Calculated properties

GGA-PBE gives rhombohedral TiNbC [R3m] a cell volume V (hexagonal axes) of 123.3 Å³ and a number of atoms in the cell of 9.
optB86b-vdW predicts that tetragonal Cs₃TaO₈ [I4̄2m] has a cell volume V of 449.8 Å³ and a number of formula units Z of 2.